Computed values

## C7H10N6O8 [C2/c, no. 15]
HSE06 results
calculated band gap: 4.97 eV

## AlLa2Rh2Si [P4mm, no. 99], at the lattice parameters of La2Co2AlSi
HSE06 results
calculated band gap: 0.00 eV

## Ga2Ir2Sr3 [Pbcm, no. 57]
r2SCAN results
calculated band gap: 0.00 eV

## pseudobrookite-type Ga2O5Ti
HSEsol results
calculated band gap: 4.69 eV